monoclinic aluminum tantalate in P2/c, No. 13 was studied in r²SCAN, where its total spin moment equals 0.00 μB/formula unit.
Within r²SCAN, rhombohedral Ti<sub>7</sub>Mn<sub>8</sub>Ga in R3m, No. 160 is found to have a total spin moment per formula unit of 7.31 μB.
Within r²SCAN+rVV10, TlPbF3 in R3c is found to have a total magnetic moment of 0.00 μB per formula unit.
Within r²SCAN, CrIr3 in Pm-3m is found to have a total magnetic moment of 1.28 μB/formula unit.
Within PBE+U, trigonal Cs<sub>2</sub>Ni<sub>2</sub>Ge<sub>2</sub>O<sub>7</sub> in P-31m, No. 162 is found to have a net magnetic moment of 0.00 μB/formula unit.
orthorhombic Be<sub>2</sub>Sc<sub>3</sub>O<sub>2</sub>N<sub>3</sub> in Cmc2<sub>1</sub>, No. 36 was studied in r²SCAN, where its magnetic moment per formula unit equals 0.00 μB.
Within PBEsol, CaTaB4 in P6/mmm is found to have a magnetic moment of 0.00 μB per formula unit.
Hf3Co3GeSi2 in P-62m was studied in WC (remark: doubtful), where its total spin moment per formula unit equals 0.44 μB.
Within MS1, trigonal Ti<sub>3</sub>Co<sub>2</sub>Cu in P-3m1, No. 164 (remark: another spin order may be lower) is found to have a net magnetic moment of 1.01 μB/formula unit.
Within HSE06, tetragonal EuCo<sub>4</sub>P<sub>3</sub> in P4/mmm, No. 123 (remark: another spin order may be lower) is found to have a magnetic moment of 6.87 μB per formula unit.
Within r²SCAN+D4, triclinic (PH<sub>3</sub>Cl<sub>2</sub>)(ICl) in P-1, No. 2 is found to have a total spin moment per formula unit of 0.00 μB.
Cu(HSO4)2 in P-1 was studied in r²SCAN+U+rVV10 (remark: the magnetic order is undecided), where its net moment per formula unit equals 0.00 μB.
hexagonal ScPb<sub>2</sub> in P6<sub>2</sub>22, No. 180 was studied in HSE06, where its magnetic moment equals 0.00 μB/formula unit.
Within PBEsol, cubic molybdenum diselenide in Pa-3, No. 205 (remark: another spin order may be lower) is found to have a net moment of 1.85 μB/formula unit.
Within HSE06, monoclinic Li<sub>23</sub>CuNb<sub>8</sub>O<sub>32</sub> in Cm, No. 8 is found to have a net magnetic moment of 0.00 μB per formula unit.
Within PBEsol, orthorhombic platinum digermanide in Pnnm, No. 58 is found to have a net moment of 0.00 μB/formula unit.
Within HSE06, monoclinic copper(II) sulfate in C2/c, No. 15 (remark: other calculations of this phase find no net moment) is found to have a total spin moment per formula unit of 1.00 μB.
orthorhombic neodymium tritelluride in Cmcm, No. 63 was studied in r²SCAN+rVV10 (remark: 4f moments left out), where its magnetic moment per formula unit equals 0.00 μB.
cubic trichromium silicide in Pm-3n, No. 223 was studied in LDA, where its total spin moment equals 0.00 μB/formula unit.
Within PBE, tetragonal Cs<sub>2</sub>Ni<sub>4</sub>As<sub>3</sub>P in P4mm, No. 99 is found to have a total magnetic moment of 0.00 μB/formula unit.
monoclinic Fe<sub>6</sub>CN<sub>2</sub> in C2/m, No. 12 was studied in r²SCAN, where its net moment equals 5.24 μB/formula unit.
orthorhombic LiBaYSe<sub>3</sub> in Cmcm, No. 63 was studied in r²SCAN+rVV10, where its magnetic moment per formula unit equals 0.00 μB.
orthorhombic CdSnSe in Cmme, No. 67 was studied in r²SCAN+rVV10, where its net magnetic moment equals 0.00 μB per formula unit.
Within HSE06, rock-salt silver chloride in Fm-3m, No. 225 is found to have a net moment per formula unit of 0.00 μB.
tetragonal TiFePtNi in P4mm, No. 99 was studied in r²SCAN (remark: another spin order may be lower), where its total spin moment per formula unit equals 2.87 μB.
Within r²SCAN, orthorhombic dipotassium carbonate in Fmm2, No. 42 is found to have a magnetic moment per formula unit of 0.00 μB.
Ge2MoSiO6 in R3 was studied in rVV10 (remark: another spin order may be lower), where its total magnetic moment per formula unit equals 2.0 μB.
rhombohedral CrVO<sub>3</sub> in R3c, No. 161 was studied in r²SCAN (remark: not the ground state), where its net magnetisation equals 5.0 μB per formula unit.
Within r²SCAN, Rb4CoGe2O7 in P-1 (remark: another spin order may be lower) is found to have a magnetic moment of 3.00 μB per formula unit.
Within r²SCAN, FeGa2Sn in I-4 (remark: the magnetic order is undecided) is found to have a total magnetic moment of 2.45 μB/formula unit.
Co2Pd3Ni4 in C2/m was studied in r²SCAN+rVV10, where its M<sub>tot</sub> per f.u. equals 7.93 μ_B.
TiVS4 in P2/m was studied in vdW-DF-C09, where its net magnetic moment equals 0.27 μB per formula unit.